GdWO$_{4}$Cl (C2/m); DFT (r2SCAN); mean phonon frequency (Gd): 127 cm-1; mean phonon frequency (W): 205 cm-1; mean phonon frequency (O): 446 cm-1; mean phonon frequency (Cl): 159 cm-1
UOs2Si2 (I4/mmm); DFT (r2SCAN); interband ε2 (3 eV): 14; interband ε2 (5 eV): 9.4
strontium sulphate (P2$_{1}$/c); DFT (r2SCAN); highest phonon frequency: 1242 cm-1; highest longitudinal phonon frequency at gamma: 1242 cm-1; mean phonon frequency: 472 cm-1; Debye temperature of the mean phonon frequency: 906 K; widest phonon gap: 329 cm-1; zero point energy: 87.9 meV/atom
InGa3P4 (P3m1), -3.6% biaxial strain in the (10-10) plane; r2SCAN0; computed smallest direct gap: 2.123 eV; energy relative to the unstrained cell: 34.64 meV/atom; mean in-plane stress, positive in tension: -7.492 GPa
Fm-3m LiBr(100) on Fm-3m MgSe(100); r2SCAN+rVV10 with HSE06 band edges; valence offset (film less substrate): -2.16 eV; conduction offset (film less substrate): 1.44 eV
NaLiNpS$_{3}$ (P2$_{1}$/m); r2SCAN shifted to the HSE06 gap; computed onset above band gap: 0.12 eV; onset of direct absorption at 10 per μm: 2.75 eV; direct absorption at 589 nm: 0.00 per μm; efficiency of an ideal solar cell 0.5 μm thick by direct absorption: 11.0 %
C$_{16}$H$_{16}$CuN$_{4}$O$_{8}$ (P-1); r2SCAN+rVV10; Curie Weiss temperature: -0.22 K
Ba$_{2}$H$_{2}$O$_{2}$ClBr (P3m1), on the lattice of Sr2H2O2ClBr; SevenNet-0 (machine-learned potential) (remark: without LO-TO splitting); top optical phonon: 3705 cm-1
BaPdI$_{4}$O$_{12}$ (P1), F$_\text{O}$ (site 4 of 12), 8.33% F; DFT (PBEsol); computed gap between filled and empty levels: 0.341 eV
aluminium nitride, Sc$_\text{Al}$-Hf$_\text{Al}$ associate; DFT (r2SCAN); transition level above valence band (+1/0): 3.84 eV; transition level above valence band (0/-1): 4.59 eV
PdPtAl (Pnma); DFT (r2SCAN); unscreened plasma energy of free electrons: 4.76 eV; least unscreened plasma energy over polarisations: 3.54 eV; lowest plasmon: 17.93 eV; plasmonic quality −ε1/ε2 at 633 nm: 0.19; sunlight absorbed by an opaque piece: 39 %; daylight through a 10 nm film: 24 %
Sn3Si4Ge7 (Imm2), neutral Si-on-Sn antisite (site 1 of 3), 28-atom cell; DFT (r2SCAN); mean outward shift of the defect site's first shell of neighbours: -0.175 Å; largest shift of a host atom: 0.189 Å